PBEsol+DMFT run on HfZrVSe6 [P312] finished: electronic specific heat coefficient = 48.483 mJ/(mol K²)
PBEsol+DMFT run on orthorhombic PdNi₂Ta [Pmmn] finished: electronic specific heat coefficient = 6.180 mJ/(mol K²)
PBEsol+DMFT run on monoclinic Ni₈PtCo₂ [C2/m] finished: electronic specific heat coefficient = 226.7 mJ/(mol K²)
PBEsol+DMFT run on monoclinic V₂FeS₆ [C2/m] finished: electronic specific heat coefficient = 9.351 mJ/(mol K²)
PBEsol+DMFT run on tetragonal Zn₂PdCo (110) [P4/mmm], t_film = 6.2 Å finished: electronic specific heat coefficient = 26.780 mJ/(mol K²)
PBEsol+DMFT run on hexagonal VN [P-62m], fixed TiN cell finished: electronic specific heat coefficient = 1.998 mJ/(mol K²) [experiment: unstrained VN (B1, Fm-3m): Sommerfeld coefficient = 8.6 mJ/(mol K²) (low-temperature specific heat)]
PBEsol+DMFT run on tetragonal Rh₂SmB₂C [I4/mmm] finished: electronic specific heat coefficient = 4.458 mJ/(mol K²)
PBEsol+DMFT run on Co3Ge [Pm-3m] finished: electronic specific heat coefficient = 32.712 mJ/(mol K²)
PBEsol+DMFT run on trigonal V₂NbSe₄Te₂ [P3m1], fixed NbMo₂Se₄Te₂ cell finished: electronic specific heat coefficient = 45.765 mJ/(mol K²)
PBEsol+DMFT run on HfRhCo4 [F-43m], on the lattice of NbRhCo4 finished: electronic specific heat coefficient = 70.32 mJ/(mol K²)
PBEsol+DMFT run on orthorhombic Ir₃Ag₃Co₂ [Amm2] finished: electronic specific heat coefficient = 62.936 mJ/(mol K²)
PBEsol+DMFT run on tetragonal Mn₄Fe [I4/m], at 8 GPa finished: electronic specific heat coefficient = 32.255 mJ/(mol K²)